## BaZr2N3 [P-3m1]
r2SCAN meta-GGA results
unit cell volume: 87.36 Å³
number of formula units Z: 1

## cubic GaMo4S8
r2SCAN meta-GGA results
unit cell volume: 938.6 Å³
number of atoms in the cell: 52

## Rb2HfF6 (rubidium hexafluorohafnate) [P-3m1]
r2SCAN meta-GGA results
unit cell volume: 154.2 Å³
number of formula units Z: 1

## Sc5Ga2N7 [R-3m]
DFT (PBE) results
unit cell volume (hexagonal axes): 463.7 Å³
number of atoms in the cell: 42

## CsCu2S2 [I4/mmm]
DFT (PBE) results
unit cell volume (Z = 2): 221.5 Å³

## Ti2SSe2Te [P-3m1]
PBE+D3(BJ) results
unit cell volume (12 atoms): 257.1 Å³

## Y4Si3Ge [Cm]
GAM results
unit cell volume: 334.1 Å³
number of formula units Z: 2

## Ni5Pd3Au6Al2 [C2]
DFT (PBEsol) results
unit cell volume (32 atoms): 448.7 Å³

## pharmacolite (CaHAsO4·2H2O)
r²SCAN+rVV10 results
unit cell volume (Z = 4): 505.4 Å³

## NdYIn2Al4 [P4/mmm]
MACE-MPA-0 (machine-learned potential) results
unit cell volume: 175.6 Å³
number of formula units Z: 1

## rock-salt ZrC [Fm-3m]
CHGNet 0.3.0 (machine-learned potential) results
unit cell volume: 105.2 Å³
number of formula units Z: 4

## GaSiO3 [P-31m]
MACE-MPA-0+D3(BJ) (machine-learned potential) results
unit cell volume (10 atoms): 115.8 Å³

## CuCd2AlSe2S2 [Cm]
r²SCAN+rVV10 results
unit cell volume: 388.2 Å³
number of atoms in the cell: 16

## cubic perovskite SrTaO3 [Pm-3m]
BLYP results
unit cell volume: 69.30 Å³
number of formula units Z: 1

## ScNi5 [F-43m]
PET-OMAD-S (machine-learned potential) results
unit cell volume: 285.5 Å³
number of formula units Z: 4
volume per atom: 11.90 Å³

## Hf4IrAu [P4/mmm]
DFT (PBEsol) results
unit cell volume (Z = 1): 114.6 Å³

## Fe7Co4Ni3 [Pm]
EAM (force field) results
unit cell volume: 159.2 Å³
number of atoms in the cell: 14
volume per atom: 11.37 Å³

## Y2S3 (yttrium sulfide) [Pnma]
r2SCAN meta-GGA results
unit cell volume: 432.8 Å³
number of atoms in the cell: 20

## TiSe2 (titanium diselenide) [Fd-3m]
DFT (PBEsol) results
unit cell volume (48 atoms): 1014 Å³

## InGaN2 [R-3m]
DFT (PBEsol) results
unit cell volume (hexagonal axes): 132.0 Å³
number of formula units Z: 3

## Ca2Pd2GaSn3 [Cm]
PET-OMat-S (machine-learned potential) results
unit cell volume: 363.0 Å³
number of atoms in the cell: 16

## Co2AgSn4 [R-3m]
BLYP results
unit cell volume (hexagonal axes, Z = 3): 461.1 Å³

## LaZn2HgSi [Fmm2]
SevenNet-0 (machine-learned potential) results
remark: doubtful: it relaxed to a cell whose proportions differ from the given one's by over 8%
unit cell volume: 421.5 Å³
number of formula units Z: 4
volume per atom: 21.08 Å³

## ZrGeSi [F222]
PET-OMat-S (machine-learned potential) results
unit cell volume: 421.4 Å³
number of formula units Z: 8

## Sc2CoGa [P4/mmm]
r2SCAN meta-GGA results
unit cell volume: 69.33 Å³
number of formula units Z: 1

## BaAuTeCl [P4/nmm]
r²SCAN+rVV10 results
unit cell volume (8 atoms): 223.0 Å³
volume per atom: 27.87 Å³

## YbIn3 [Pm-3m]
vdW-DF2 results
unit cell volume (Z = 1): 116.3 Å³
volume per atom: 29.08 Å³

## Be2SiC2 [P-4m2]
r²SCAN+rVV10 results
unit cell volume (5 atoms): 40.45 Å³
volume per atom: 8.090 Å³

## VPt3 [P63/mmc]
r2SCAN meta-GGA results
unit cell volume (Z = 2): 117.8 Å³

## Rb2PbHgI6 [P1]
r²SCAN+rVV10 results
unit cell volume (10 atoms): 455.9 Å³

## KYTe2 [R-3m]
HSE06 hybrid DFT results
unit cell volume (hexagonal axes, Z = 3): 428.1 Å³
volume per atom: 35.68 Å³

## ErInO3 [P63cm]
r2SCAN meta-GGA results
unit cell volume: 410.7 Å³
number of formula units Z: 6